Formula & Space group & Theory & S$_{vib}$(50 K) [J/(mol K)] & S$_{vib}$(100 K) [J/(mol K)] & S$_{vib}$(200 K) [J/(mol K)] & S$_{vib}$(298 K) [J/(mol K)] & S$_{vib}$(600 K) [J/(mol K)] & S$_{vib}$(1000 K) [J/(mol K)] \\
\hline
Sn$_{7}$Te$_{10}$ & R$\bar{3}$m, rhombohedral & r2SCAN+rVV10 & 160 & 376 & 646 & 809 & 1103 & 1319 \\